First-principles data

formula  space group  theory  result
tetragonal Ru2SrGeP  I4mm, tetragonal  r²SCAN  plasma energy 3.95 eV; square root of the mean-square Fermi velocity 5.08 ×10⁵ m/s; product of electrical resistivity ρ and carrier mean free path λ 16.6 ×10⁻¹⁶ Ω m²; smallest principal plasma frequency 3.62 eV; ωp,max 4.53 eV; ρλ product along the best axis 13.0 ×10⁻¹⁶ Ω m²
orthorhombic rubidium cerium niobium oxide (Rb2CeNb2O7)  Cmcm, orthorhombic  r2SCAN+U  plasma energy 2.22 eV; square root of the mean-square Fermi velocity 4.92 ×10⁵ m/s; product of electrical resistivity ρ and carrier mean free path λ 49.2 ×10⁻¹⁶ Ω m²; smallest principal plasma frequency 0.03 eV; ωp,max 2.76 eV; ρλ product along the best axis 32.0 ×10⁻¹⁶ Ω m²
rhombohedral intermetallic CaRhPd2In4  R-3m, rhombohedral  r²SCAN  plasma energy 4.80 eV; square root of the mean-square Fermi velocity 6.74 ×10⁵ m/s; product of electrical resistivity ρ and carrier mean free path λ 15.2 ×10⁻¹⁶ Ω m²; smallest principal plasma frequency 3.16 eV; ωp,max 5.44 eV; ρλ product along the best axis 12.3 ×10⁻¹⁶ Ω m²
monoclinic gold indium germanide (Au4InGe)  C2/m, monoclinic  r²SCAN  plasma energy 4.37 eV; square root of the mean-square Fermi velocity 7.15 ×10⁵ m/s; product of electrical resistivity ρ and carrier mean free path λ 19.5 ×10⁻¹⁶ Ω m²; smallest principal plasma frequency 3.42 eV; ωp,max 5.14 eV; ρλ product along the best axis 14.5 ×10⁻¹⁶ Ω m²
Pd2Cu3Zn  C2/m  r²SCAN  plasma energy 5.88 eV; square root of the mean-square Fermi velocity 7.75 ×10⁵ m/s; product of electrical resistivity ρ and carrier mean free path λ 11.7 ×10⁻¹⁶ Ω m²; smallest principal plasma frequency 5.21 eV; ωp,max 6.42 eV; ρλ product along the best axis 9.63 ×10⁻¹⁶ Ω m²
tetragonal intermetallic LaNiAuGa2  P4/nmm, tetragonal  r²SCAN  plasma energy 4.36 eV; square root of the mean-square Fermi velocity 4.90 ×10⁵ m/s; product of electrical resistivity ρ and carrier mean free path λ 13.2 ×10⁻¹⁶ Ω m²; smallest principal plasma frequency 2.77 eV; ωp,max 4.97 eV; ρλ product along the best axis 10.2 ×10⁻¹⁶ Ω m²
orthorhombic intermetallic FePd3  Pmmn, orthorhombic  r²SCAN  plasma energy 4.67 eV; square root of the mean-square Fermi velocity 5.54 ×10⁵ m/s; product of electrical resistivity ρ and carrier mean free path λ 15.4 ×10⁻¹⁶ Ω m²; smallest principal plasma frequency 4.34 eV; ωp,max 4.96 eV; ρλ product along the best axis 13.7 ×10⁻¹⁶ Ω m²
tetragonal intermetallic La3NiAl  P42/mnm, tetragonal  r²SCAN  plasma energy 2.28 eV; square root of the mean-square Fermi velocity 2.57 ×10⁵ m/s; product of electrical resistivity ρ and carrier mean free path λ 26.2 ×10⁻¹⁶ Ω m²; smallest principal plasma frequency 2.08 eV; ωp,max 2.38 eV; ρλ product along the best axis 24.4 ×10⁻¹⁶ Ω m²
orthorhombic intermetallic Nb12VAl3  Pmmm, orthorhombic  r²SCAN  plasma energy 2.91 eV; square root of the mean-square Fermi velocity 2.34 ×10⁵ m/s; product of electrical resistivity ρ and carrier mean free path λ 14.9 ×10⁻¹⁶ Ω m²; smallest principal plasma frequency 2.83 eV; ωp,max 2.99 eV; ρλ product along the best axis 13.6 ×10⁻¹⁶ Ω m²
MgPtSn2  P21/m  r²SCAN  plasma energy 4.71 eV; square root of the mean-square Fermi velocity 7.86 ×10⁵ m/s; product of electrical resistivity ρ and carrier mean free path λ 18.8 ×10⁻¹⁶ Ω m²; smallest principal plasma frequency 3.79 eV; ωp,max 5.17 eV; ρλ product along the best axis 15.9 ×10⁻¹⁶ Ω m²
tetragonal intermetallic Lu3Ru2Hg  P4/mmm, tetragonal  r²SCAN  plasma energy 5.49 eV; square root of the mean-square Fermi velocity 6.28 ×10⁵ m/s; product of electrical resistivity ρ and carrier mean free path λ 11.0 ×10⁻¹⁶ Ω m²; smallest principal plasma frequency 5.40 eV; ωp,max 5.66 eV; ρλ product along the best axis 10.9 ×10⁻¹⁶ Ω m²
hexagonal magnesium rhodium indium germanide (Mg3RhIn3Ge2)  P-62m, hexagonal  r²SCAN  plasma energy 4.96 eV; square root of the mean-square Fermi velocity 8.11 ×10⁵ m/s; product of electrical resistivity ρ and carrier mean free path λ 17.1 ×10⁻¹⁶ Ω m²; smallest principal plasma frequency 4.11 eV; ωp,max 6.32 eV; ρλ product along the best axis 11.5 ×10⁻¹⁶ Ω m²
cubic intermetallic IrSnBi  F-43m, cubic  r²SCAN  plasma energy 5.31 eV; square root of the mean-square Fermi velocity 6.47 ×10⁵ m/s; product of electrical resistivity ρ and carrier mean free path λ 12.5 ×10⁻¹⁶ Ω m²
tetragonal intermetallic Y2MgRu2  P4/mbm, tetragonal  r²SCAN  plasma energy 2.63 eV; square root of the mean-square Fermi velocity 2.79 ×10⁵ m/s; product of electrical resistivity ρ and carrier mean free path λ 22.9 ×10⁻¹⁶ Ω m²; smallest principal plasma frequency 2.23 eV; ωp,max 2.81 eV; ρλ product along the best axis 19.9 ×10⁻¹⁶ Ω m²
Sc4Sb2AsTe  P2/m  r²SCAN  plasma energy 3.46 eV; square root of the mean-square Fermi velocity 6.22 ×10⁵ m/s; product of electrical resistivity ρ and carrier mean free path λ 25.7 ×10⁻¹⁶ Ω m²; smallest principal plasma frequency 3.39 eV; ωp,max 3.52 eV; ρλ product along the best axis 25.2 ×10⁻¹⁶ Ω m²
Ta2NbGa  P4/mmm  r²SCAN  plasma energy 4.15 eV; square root of the mean-square Fermi velocity 5.30 ×10⁵ m/s; product of electrical resistivity ρ and carrier mean free path λ 16.3 ×10⁻¹⁶ Ω m²; smallest principal plasma frequency 3.85 eV; ωp,max 4.69 eV; ρλ product along the best axis 13.2 ×10⁻¹⁶ Ω m²
Zr8Ag  I4/mmm  r²SCAN  plasma energy 4.20 eV; square root of the mean-square Fermi velocity 3.09 ×10⁵ m/s; product of electrical resistivity ρ and carrier mean free path λ 9.24 ×10⁻¹⁶ Ω m²; smallest principal plasma frequency 3.00 eV; ωp,max 5.91 eV; ρλ product along the best axis 4.79 ×10⁻¹⁶ Ω m²
LaNiRhGaP  P4/nmm  r²SCAN  plasma energy 3.72 eV; square root of the mean-square Fermi velocity 3.93 ×10⁵ m/s; product of electrical resistivity ρ and carrier mean free path λ 15.2 ×10⁻¹⁶ Ω m²; smallest principal plasma frequency 3.08 eV; ωp,max 4.00 eV; ρλ product along the best axis 13.0 ×10⁻¹⁶ Ω m²
monoclinic intermetallic MgAuZn3  P21/m, monoclinic  r²SCAN  plasma energy 6.00 eV; square root of the mean-square Fermi velocity 8.39 ×10⁵ m/s; product of electrical resistivity ρ and carrier mean free path λ 12.3 ×10⁻¹⁶ Ω m²; smallest principal plasma frequency 5.58 eV; ωp,max 6.33 eV; ρλ product along the best axis 11.3 ×10⁻¹⁶ Ω m²
Sr3Os2O9  R-3m  r²SCAN  plasma energy 1.70 eV; square root of the mean-square Fermi velocity 1.77 ×10⁵ m/s; product of electrical resistivity ρ and carrier mean free path λ 33.9 ×10⁻¹⁶ Ω m²; smallest principal plasma frequency 0.41 eV; ωp,max 2.06 eV; ρλ product along the best axis 23.1 ×10⁻¹⁶ Ω m²
Ca3NiGa3Si2  P-62m  r²SCAN  plasma energy 3.41 eV; square root of the mean-square Fermi velocity 5.42 ×10⁵ m/s; product of electrical resistivity ρ and carrier mean free path λ 25.1 ×10⁻¹⁶ Ω m²; smallest principal plasma frequency 2.82 eV; ωp,max 3.66 eV; ρλ product along the best axis 23.1 ×10⁻¹⁶ Ω m²
monoclinic intermetallic MoCr2Pt8  C2/m, monoclinic  r²SCAN  plasma energy 2.43 eV; square root of the mean-square Fermi velocity 2.02 ×10⁵ m/s; product of electrical resistivity ρ and carrier mean free path λ 19.0 ×10⁻¹⁶ Ω m²; smallest principal plasma frequency 2.06 eV; ωp,max 2.71 eV; ρλ product along the best axis 15.4 ×10⁻¹⁶ Ω m²
monoclinic yttrium zirconium nitride (YZr5N4)  C2/m, monoclinic  r²SCAN  plasma energy 3.04 eV; square root of the mean-square Fermi velocity 3.80 ×10⁵ m/s; product of electrical resistivity ρ and carrier mean free path λ 21.6 ×10⁻¹⁶ Ω m²; smallest principal plasma frequency 2.10 eV; ωp,max 4.06 eV; ρλ product along the best axis 12.6 ×10⁻¹⁶ Ω m²
tetragonal intermetallic Y4IrAg3  P4/mmm, tetragonal  r²SCAN  plasma energy 4.95 eV; square root of the mean-square Fermi velocity 5.57 ×10⁵ m/s; product of electrical resistivity ρ and carrier mean free path λ 12.1 ×10⁻¹⁶ Ω m²; smallest principal plasma frequency 4.82 eV; ωp,max 5.01 eV; ρλ product along the best axis 11.3 ×10⁻¹⁶ Ω m²